First-principles data

We ran r2SCAN+rVV10 on SnCd5Li6Sb4 [P1] and found that its net magnetization is 0.00 μ_B/atom.

We ran LDA (VWN) on SnAuNi2 [F-43m] (on the lattice of Ni2CuSn) and found that its net magnetization is 0.00 μ_B/atom.